First-principles data

GeO (space group Pca2_1, #29) by r2SCAN+D4 → volume of the unit cell (8 atoms) 127.4 Å³
ThCl4 (space group I4_1/a, #88) by DFT (r2SCAN) → volume of the unit cell 546.8 Å³, number of formula units Z 4, volume per atom 27.34 Å³